Calculated properties

[r²SCAN] monazite-type calcium selenate (space group P2_1/c), (0 1 1) surface plane: E_vac − E_VBM = 7.81 eV
[HSE06+D3] rhombohedral scandium iodide (space group R-3), 2D form, 4 layers thick: cleaving energy = 0.14 J/m^2
[r2SCAN + SOC] tetragonal zinc cyanamide (space group I-42d), electrons in the conduction band: maximum S²σ/τ at 300 K = 3.7 ×10¹⁰ W/(m K² s), maximum S²σ/τ at 600 K = 10 ×10¹⁰ W/(m K² s), maximum S²σ/τ at 900 K = 18 ×10¹⁰ W/(m K² s)
[r2SCAN + SOC] orthorhombic Ba(OCN)I (space group Pnma): spin-splitting energy ΔE (VB) = 0.00 meV, VB spin-splitting coefficient α = 0.00 eV Å, conduction-band spin splitting = 0.00 meV, spin-splitting parameter α of the conduction band = 0.00 eV Å
[OFR2] WIr2Si2 (space group P-3m1): volume per atom = 14.8 A^3/atom
[r2SCAN+U] ZnCoO3 (space group P-1): elastic stiffness constant C45 = 0.7 GPa, elastic stiffness constant C46 = -10.2 GPa, elastic stiffness constant C56 = -13.5 GPa
[r²SCAN] orthorhombic La2Cu2Ga3 (space group Cmcm): shortest Ga–Ga distance = 2.48 Å, shortest Cu–Cu distance = 2.53 Å, Cu–Ga nearest-neighbor distance = 2.55 Å, La–Ga nearest-neighbor distance = 3.07 Å
[r2SCAN+rVV10 shifted to the HSE06 gap] monoclinic dicesium neptunyl tetrachloride (space group C2/m): principal refractive index at 589 nm (axis inclined 44° to c) = 1.72, refractive index at 589 nm in a direction 33° from the a axis = 1.75, refractive index nb at 589 nm = 1.76